Computed values

According to DFT (PBEsol), Be3La2As4 (P-6m2, hexagonal) has a unit cell volume of 212.6 Å³ and a number of formula units Z of 1.
According to DFT (PBE), BaSrZr2O6 (I-42m) has a unit cell volume of 293.1 Å³ and a number of formula units Z of 2.
According to HISS, NbIr3 (Pm-3m) has a unit cell volume (Z = 1) of 57.86 Å³.
According to r2SCAN+rVV10, WTe2 (tungsten(IV) telluride) (C2/m, monoclinic) has a unit cell volume (12 atoms) of 316.7 Å³ and a volume per atom of 26.39 Å³.
According to SevenNet-0 (machine-learned potential), cubic perovskite barium metatitanate has a unit cell volume of 65.71 Å³ and a number of formula units Z of 1.
According to DFT (PBEsol), CdS (cadmium monosulfide) (R3m, rhombohedral) has a unit cell volume (hexagonal axes, 36 atoms) of 889.3 Å³.
According to DFT (r2SCAN), Li2CdSiTe4 (I-42m, tetragonal) has a unit cell volume of 489.4 Å³, a number of formula units Z of 2 and a volume per atom of 30.59 Å³.
At the revTPSS level, NbW2 (I4/mmm) shows a unit cell volume (6 atoms) of 97.32 Å³.
According to r2SCAN+rVV10, Th7Rh3 (P63mc) has a unit cell volume (20 atoms) of 536.6 Å³ and a volume per atom of 26.83 Å³.
At the PBE+D3(BJ) level, tolbachite (copper dichloride) shows a unit cell volume of 128.4 Å³ and a number of formula units Z of 2.
At the PET-MAD-S 1.6 (machine-learned potential) level, PtZn3 (P63/mmc, hexagonal) shows a unit cell volume of 112.2 Å³ and a number of formula units Z of 2.
According to DFT (PBE), MnP-type nickel monosilicide has a unit cell volume of 98.40 Å³, a number of formula units Z of 4 and a volume per atom of 12.30 Å³.
At the hybrid DFT (HSE06) level, CdGaSbTe (R3m) shows a unit cell volume (hexagonal axes) of 382.9 Å³, a number of atoms in the cell of 12 and a volume per atom of 31.91 Å³.
According to optB88-vdW, Be2Zn2TeSe3 (Pm, monoclinic) has a unit cell volume of 173.2 Å³ and a number of atoms in the cell of 8.
According to DFT (r2SCAN), LaNi4Sb2 (R-3m) has a unit cell volume (hexagonal axes) of 368.8 Å³ and a number of formula units Z of 3.
At the HSE06+D3 level, cinnabar cadmium(II) telluride shows a unit cell volume of 178.0 Å³ and a number of atoms in the cell of 6.